DFT results

r2SCAN meta-GGA gives the 193Ir Mössbauer spectrum of La$_{4}$IrIn$_{3}$ (space group P4/mmm) an Ir IS vs. Ir metal of 2.22 mm/s.